Computed values

According to DFT-r2SCAN, BaInLaZn$_{3}$ (P3m1) (remark: doubtful: the cell and its end members may not have kept one structure) has an energy of mixing ΔE$_{mix}$ (reference states: BaLaZn$_{4}$ and BaLaIn$_{4}$, both in space group P6/mmm) of -28.2 meV atom⁻¹.